SbF$_{5}$ [I4/m, No. 87] | r2SCAN+rVV10 | cell volume (12 atoms) 158.3 Å³
fcc Ru | r2SCAN+rVV10 | conventional cell volume (4 atoms) 53.95 Å³
ScAlO3 [C2/m] | GGA-PBE | unit cell volume (Z = 4) 229.7 Å³
La$_{12}$AgAl$_{3}$ [P4/mmm, No. 123] | r²SCAN | volume of the conventional unit cell (16 atoms) 496.2 Å³ | volume per atom 31.01 Å³
LuScO$_{3}$ [R3c, No. 161] | r²SCAN | volume of the unit cell (hexagonal axes, 30 atoms) 375.9 Å³
Sr$_{2}$Cu$_{3}$NbO$_{6}$ [P6$_{3}$/mcm, No. 193] | r²SCAN | unit cell volume 383.8 Å³ | number of atoms in the cell 24 | volume per atom 15.99 Å³
ordered GeS$_{1.25}$Se$_{0.5}$Te$_{0.25}$ [Cm, No. 8] | PET-OMat-S (machine-learned potential) | volume of the unit cell 531.6 Å³ | number of atoms in the cell 24
CsFeBr4 [Pnma] | r2SCAN+U+rVV10 | conventional cell volume 878.9 Å³ | number of formula units Z 4
Mg2TlGa [F-43m] | PET-MAD-S 1.6 (machine-learned potential) | unit cell volume 365.2 Å³ | number of atoms in the cell 16
Ta4AlSn [I422] | r²SCAN | volume of the unit cell (12 atoms) 218.7 Å³ | volume per atom 18.22 Å³
cubic perovskite PbSnO$_{3}$ | r²SCAN | unit-cell volume (5 atoms) 67.23 Å³ | volume per atom 13.45 Å³
Cu$_{2}$HfO$_{3}$ [P6$_{3}$/mcm, No. 193] | r2SCAN+U | volume of the conventional unit cell (24 atoms) 319.0 Å³
AuAlSe$_{2}$ [C2, No. 5] | r²SCAN | unit cell volume 193.1 Å³ | number of formula units Z 2
Ag$_{2}$Co$_{5}$Cu [Cmmm, No. 65] | PET-OMat-S (machine-learned potential) | volume of the conventional unit cell (16 atoms) 204.1 Å³ | volume per atom 12.76 Å³
Sn3Mg2SeTe4 [R3m] | GGA-PBEsol | cell volume (hexagonal axes) 843.7 Å³ | number of atoms in the cell 30
zinc-blende SiC | HSEsol | unit cell volume 81.44 Å³ | number of formula units Z 4
C$_{8}$H$_{9}$IN$_{2}$O$_{3}$ [P$\bar{1}$, No. 2] | rVV10 | volume of the conventional unit cell 505.5 Å³ | number of formula units Z 2
RuPdGa2 [P4/mmm] | GGA-PBEsol | cell volume (Z = 1) 54.98 Å³
Ir$_{8}$Si [Cmmm, No. 65] | r²SCAN | unit cell volume (18 atoms) 259.2 Å³
Co$_{2}$UO$_{6}$ [P$\bar{3}$1m, No. 162] | r²SCAN | unit-cell volume 92.88 Å³ | number of atoms in the cell 9
BaCa$_{2}$NP [P4/mmm, No. 123] | GGA-PBEsol | cell volume (Z = 1) 120.0 Å³
Bi$_{2}$Ge$_{2}$O$_{7}$ [C2/m, No. 12] | HSE06 | conventional cell volume (Z = 2) 328.8 Å³ | volume per atom 14.94 Å³
MnFe$_{2}$ [Cmcm, No. 63] | r²SCAN | cell volume V 153.7 Å³ | number of atoms in the cell 12
SrNiAuZn2 [Cmcm] | r²SCAN | unit cell volume (Z = 4) 387.0 Å³